First-principles data

## trigonal Pb$_2$TeI$_2$ (space group P$\bar{3}$m1)
r2SCAN+rVV10 results
calculated lowest direct bandgap: 1.78 eV
calculated SOC-corrected band gap: 0.90 eV

## cubic ThCdF$_6$ (space group Fm$\bar{3}$m)
r2SCAN shifted to the HSE06 gap results
zero-frequency electronic refractive index: 1.40
optical dielectric constant: 1.95
refractive index at 589 nm: 1.40
Abbe no.: 78
direct absorption edge (α = 1 μm⁻¹): 8.24 eV
calculated blueshift of the absorption onset from the bandgap: 0.76 eV

## trigonal TiAs$_2$O$_6$F$_2$ (space group P$\bar{3}$m1)
rev-vdW-DF2 results
volume: 14 Å³ per atom

## AlB2-type TiU$_2$
r2SCAN meta-GGA results
softest optical mode frequency at q = 0 (negative if unstable): 125.9 1/cm

## tetragonal Rh$_7$ScCa$_2$As$_3$ (space group I$\bar{4}$m2)
r2SCAN meta-GGA results
volume-normalized absorption cross section of a small nanosphere in water (400–700 nm): 19 μm²/μm³
volume-normalized absorption cross section of a small nanosphere in water (700–1350 nm): 4.7 μm²/μm³

## tetragonal BiAlNi$_2$Zr$_2$ (space group I$\bar{4}$2d), electrons as charge carriers
HSE06 with spin–orbit coupling results
Seebeck coefficient S at T = 900 K and doping concentration 1e+18 cm⁻³: -304 μV K⁻¹
Seebeck coefficient S at T = 900 K and doping concentration 1e+19 cm⁻³: -396 μV K⁻¹
Seebeck coefficient S at T = 900 K and doping concentration 1e+20 cm⁻³: -276 μV K⁻¹
Seebeck coefficient S at T = 900 K and doping concentration 1e+21 cm⁻³: -112 μV K⁻¹

## monoclinic ordered GaSe$_{0.75}$S$_{0.25}$ (space group Cm), Cm configuration, 50% heteroatomic pairs
r2SCAN+D3(BJ) results
energy relative to the Cm ordering with 39% unlike pairs: -1.630 meV/atom

## orthorhombic IrPTe (space group Pca2$_1$), (010) facet, 6.1 Å thick film
HSE06 hybrid DFT results
average nearest-neighbour interatomic distance: 2.364 Å
slab thickness d between the centres of the outermost atoms: 4.492 Å
min. internuclear distance: 2.281 Å

## Ga2SiTe5 (space group C2/m)
r2SCAN+rVV10 results
heat of formation: -0.2 eV per atom

## tetragonal TlCs$_2$I$_4$ (space group I4/mmm)
r2SCAN+rVV10 results
nearest-neighbour Tl–I distance: 3.01 Å
nearest-neighbour Cs–I distance: 3.76 Å

## a-AlLaHfO$_x$ (Al:La:Hf = 46:38:16)
r2SCAN+rVV10 results
remark: a learned potential made the glass
Cahill-Watson-Pohl minimum thermal conductivity at T = 300 K: 0.91 W/m-K
Cahill minimum lattice thermal conductivity κ$_{min}$ at high temperature: 1.0 W/m-K
longitudinal elastic wave speed: 5.18 km/s
transverse sound velocity: 2.63 km/s

## triclinic AgHBr$_3$ (space group P$\bar{1}$)
r2SCAN+rVV10 results
m*$_e$ (∥ layers): 4.4 mₑ
density of states effective mass for electrons: 5.3 mₑ
effective density of states for electrons at T = 300 K: 3e+20 cm⁻³
E$_{CB2}$ − E$_{CB1}$: 1.26 eV
hole effective mass: 1.9 mₑ
in-plane hole effective mass: 1.3 mₑ

## tetragonal AlCd$_2$AgSe$_4$ (space group I$\bar{4}$2m)
DFT (PBEsol) results
softest optical mode frequency at q = 0 (negative if unstable): 33.16 1/cm

## K2AgCuTe2 (space group P-6m2)
mBEEF results
calculated E$_g$^dir: 0.695 eV

## orthorhombic Rh$_3$NiCo$_2$ (space group Cmmm)
r2SCAN meta-GGA results
⟨V$_{Bader}$⟩(Co): 10.4 Å^3
⟨V$_{Bader}$⟩(Ni): 10.6 Å^3
⟨V$_{Bader}$⟩(Rh): 14.8 Å^3

## baghdadite (ZrCa$_3$Si$_2$O$_9$)
r2SCAN meta-GGA results
root mean square displacement (RMSD) of Ca along the crystallographic a axis at 298 K: 0.082 Å
rms displacement of Ca along the b axis at 298 K: 0.091 Å
rms displacement of Ca along c at 298 K: 0.082 Å
root mean square displacement (RMSD) of Zr along the crystallographic a axis at 298 K: 0.062 Å
rms displacement of Zr along the b axis at 298 K: 0.072 Å
rms displacement of Zr along c at 298 K: 0.064 Å